First-principles data

| crystal | space group | system | theory | remark | result | expt. |
|---|---|---|---|---|---|---|
| 2H-LiNbS2 | P63/mmc | - | HSE06 + SOC | - | intrinsic a-axis conductivity per unit relaxation time (σ_a/τ) at T = 600 K 0.00012 ×10¹⁸ per Ω m s; intrinsic a-axis conductivity per unit relaxation time (σ_a/τ) at T = 900 K 0.0084 ×10¹⁸ per Ω m s; intrinsic electrical conductivity in the c direction divided by the relaxation time at 600 K 0.00014 ×10¹⁸ per Ω m s; intrinsic electrical conductivity in the c direction divided by the relaxation time at 900 K 0.0097 ×10¹⁸ per Ω m s | - |
| Ta3AlB8 | P6/mmm | - | DFT (r2SCAN) | - | mean Bader atomic volume of tantalum 11.5 Å3; mean Bader atomic volume of aluminum 4.3 Å3; mean Bader atomic volume of boron 8.6 Å3 | - |
| AgAs | P212121 | - | DFT (r2SCAN) | - | first-neighbor distance r(As–As) 2.48 Å; d_NN(Ag–As) 2.62 Å | - |
| BiCuZrS4 | Imma | electrons | HSE06 + SOC | - | maximum PF/τ at room temperature 5.1 ×10¹⁰ W/(m K² s); maximum PF/τ at 600 K 14 ×10¹⁰ W/(m K² s); maximum PF/τ at 900 K 23 ×10¹⁰ W/(m K² s) | - |
| K3Cr(AsO4)2 | P-3m1 | - | r2SCAN+U | - | electron occupation of the 3p subshell per potassium atom 6.0; occupied K 3p band center relative to the valence band maximum -11.61 eV; electron occupation of the 3d subshell per chromium atom 4.0; occupied Cr 3d band center relative to the valence band maximum -2.22 eV; electron occupation of the 4s subshell per arsenic atom 0.5; occupied As 4s band center relative to the valence band maximum -8.65 eV | - |
| C3H16N6O2S3 | C2/c | - | r2SCAN+rVV10 | - | electron occupation of the 2p subshell per carbon atom 1.9; occupied C 2p band center relative to the valence band maximum -6.06 eV; electron occupation of the 1s subshell per hydrogen atom 0.5; occupied H 1s band center relative to the valence band maximum -7.94 eV; electron occupation of the 2p subshell per oxygen atom 5.0; occupied O 2p band center relative to the valence band maximum -4.70 eV | - |
| InGaO3 | P61 | [0001] axis strained uniaxially by -2% | hybrid DFT (HSE06) | - | calculated VBM–CBM gap 3.65 eV | unstrained InGaO3 (β-Ga2O3 type, C2/m): band gap 3.3 eV (approximate) |
| BaPt2Sb2 (110) | C2/m | Pt termination above BaPtSb | DFT (r2SCAN) | - | work function φ 3.72 eV | - |
| LaNbPt2Sn2 | Pmn21 | - | r2SCAN shifted to the HSE06 gap | - | zero-frequency electronic refractive index 4.46; ion-clamped dielectric constant 19.9; n(589 nm) 5.41; Δn (long-wavelength limit) 0.125; birefringence Δn at 589 nm 0.374; photon energy at which the direct absorption coefficient reaches 1 μm⁻¹ 1.13 eV | - |
| ZnHgSeTe | Pmm2 | - | HSEsol | - | calculated min. direct gap 0.567 eV | - |
| Ba0.5Sr0.5ZrO3/PbSnO3 interface on LaInO3(001) | - | - | a dielectric-dependent hybrid + SOC | this method failed a lab check: barrier for electrons | CBO (PbSnO3 − Ba0.5Sr0.5ZrO3) -1.685 eV | - |
| MgAl10O16 | R3m | +1.6% strain along [1-100], no Poisson relaxation | GW (G0W0 from r2SCAN) | - | calculated min. direct gap 7.549 eV | - |